Calculated properties

Na4Sc3InSi8O24 (space group P2)
functional: r²SCAN
volume per atom: 11.5 Å³ per atom

Mg12Y (space group I4/mmm, no. 139)
functional: r²SCAN
volume per atom: 23.6 Å³ per atom

Pb5SnSe5Te (space group P2/m, no. 10), pressure: 3 GPa
functional: GGA-PBEsol
volume per atom: 27.4 Å³ per atom

CdSiP2 (space group I-42d, no. 122), under uniaxial strain of -0.8% in the [110] direction
functional: HSE
volume per atom: 21.2 Å³ per atom

chalcopyrite MgSiN2, under uniaxial strain of +4.5% in the [110] direction
functional: GAM
volume per atom: 10.8 Å³ per atom

ZnVMg14 (space group P-6m2, no. 187)
functional: r²SCAN
volume per atom: 21.3 Å³ per atom

Hf0.857W0.143Se2 (space group P-3m1), random alloy
functional: r²SCAN+rVV10
volume per atom: 24.6 Å³ per atom

As2Te2S (space group R-3m, no. 166)
functional: r²SCAN+D4
volume per atom: 25.8 Å³ per atom